{"formula": "Y6ScMg5", "sg": "Immm", "xc": "r2SCAN", "elastic modulus c11 [GPa]": 82.3, "elastic modulus c12 [GPa]": 37.9, "elastic modulus c13 [GPa]": 8.2, "elastic modulus c22 [GPa]": 56.0, "elastic modulus c23 [GPa]": 35.9, "elastic modulus c33 [GPa]": 88.0}
{"formula": "AuCuSi2Sr", "sg": "I-4m2", "xc": "r2SCAN", "elastic modulus c11 [GPa]": 167, "elastic modulus c12 [GPa]": 38.2, "elastic modulus c13 [GPa]": 68.9, "elastic modulus c33 [GPa]": 173, "elastic modulus c44 [GPa]": 62.7, "elastic modulus c66 [GPa]": 38.5}
{"formula": "Al3Ca2Ge", "sg": "R-3m", "xc": "r2SCAN", "elastic modulus c11 [GPa]": 129, "elastic modulus c12 [GPa]": 30.4, "elastic modulus c13 [GPa]": 35.3, "elastic modulus c33 [GPa]": 100, "elastic modulus c44 [GPa]": 48.0, "elastic modulus c14 [GPa]": 0.9}
{"formula": "Cl6NbRb2", "sg": "I4/mmm", "xc": "r2SCAN+rVV10", "elastic modulus c11 [GPa]": 29.6, "elastic modulus c12 [GPa]": 10.1, "elastic modulus c13 [GPa]": 15.9, "elastic modulus c33 [GPa]": 26.0, "elastic modulus c44 [GPa]": 9.3, "elastic modulus c66 [GPa]": 9.7}
{"formula": "W3MoTe8", "sg": "P-6m2", "xc": "r2SCAN+rVV10", "elastic modulus c11 [GPa]": 137, "elastic modulus c12 [GPa]": 28.3, "elastic modulus c13 [GPa]": 11.2, "elastic modulus c33 [GPa]": 44.2, "elastic modulus c44 [GPa]": 18.8}
{"formula": "HfGeF6", "sg": "Fm-3m", "xc": "r2SCAN", "elastic modulus c11 [GPa]": 139, "elastic modulus c12 [GPa]": 28.0, "elastic modulus c44 [GPa]": 6.2}
{"formula": "tetragonal Ge3Nb5", "xc": "r2SCAN", "elastic modulus c11 [GPa]": 366, "elastic modulus c12 [GPa]": 102, "elastic modulus c13 [GPa]": 123, "elastic modulus c33 [GPa]": 315, "elastic modulus c44 [GPa]": 115, "elastic modulus c66 [GPa]": 107}
{"formula": "Cu3Pd2Y2", "sg": "C2/m", "xc": "r2SCAN", "elastic modulus c46 [GPa]": 3.2}